Calculated properties

With r2SCAN, we obtain for intermetallic HfNbAl [Imma] a ΔHf of -0.30 eV/atom. When ZnCO3 (R-3c) is measured, the density is 4.43 g/cm³ (smithsonite, X-ray density). Calculations on smithsonite (zinc(II) carbonate) with r2SCAN+rVV10 yield a mass density of 4.51 g/cm3, an E_compound − E_competing phases of -127 meV/atom and a cohesive energy (E_coh) of 5.21 eV/atom. With r2SCAN, we obtain for intermetallic LaYSn6 [P4/mmm] a calculated band gap with SOC of 0.00 eV. With r2SCAN, we obtain for Al2MnSe2S2 [C2] a C11 of 80.6 GPa, a C12 of 36.9 GPa, a C13 of 15.4 GPa, a C22 of 61.5 GPa, a C23 of 34.5 GPa and a C33 of 67.9 GPa. With r2SCAN with HSE06 band edges, we obtain for a WSi2/diamond(111) Schottky contact (remark: this method failed its lab check) a barrier height ΦBn of 4.31 eV and a barrier height ΦBp of 0.99 eV. With r2SCAN, we obtain for intermetallic Ni2Pt3Au [P4/mmm] an interband imaginary permittivity ε″ at 3 eV of 11 and an interband imaginary permittivity ε″ at 5 eV of 5.0. Calculations on NaI·2H2O [P-1] with r2SCAN+rVV10 yield a highest phonon frequency ω_max of 3657 cm^-1, a highest Γ-point LO phonon wavenumber of 3657 cm^-1, a mean vibrational frequency of 930 cm^-1, a Debye temperature θD from the average phonon frequency of 1783 K, a largest gap in the phonon spectrum of 1876 cm^-1 and a vibrational energy at 0 K of 172.9 meV/atom. Calculations on a magnesium-on-cadmium antisite defect in magnesium cadmium telluride (MgCdTe2) [P3m1] (under the most favorable growth conditions for the defect) with r2SCAN+rVV10 with HSE06 band edges yield a formation energy E_f of the defect with charge +2 for a Fermi level at the top of the valence band of 0.88 eV and a formation energy E_f of the defect with charge 0 for a Fermi level at the top of the valence band of -0.01 eV. Calculations on lanthanum zinc germanide (La2Zn7Ge) [P-4m2] with r2SCAN yield an unscreened plasma frequency of 4.44 eV, a √⟨v_F²⟩ of 6.09 ×10⁵ m/s, a ρλ of 15.8 ×10⁻¹⁶ Ω m², a minimum plasma frequency of 3.39 eV, a max. plasma freq. of 4.88 eV and a product of resistivity and electron mean free path along the most favourable axis of 13.0 ×10⁻¹⁶ Ω m². Calculations on K2LaPrS4 [P2/m] with r2SCAN+rVV10 yield a mh* along b of 0.97 m0, an effective hole mass parallel to a of 0.98 m0 and an out-of-plane hole effective mass (⊥ ab) of 3.4 m0. With r2SCAN, we obtain for the (10-1) surface of LiCuZrTe3 [C2/m] a surface energy of 0.17 J/m2. With HSE06, we obtain for zinc gold indium telluride (Zn2AuInTe4) [Pmn21] a calculated smallest valence-to-conduction band separation at the same k-point of 1.05 eV.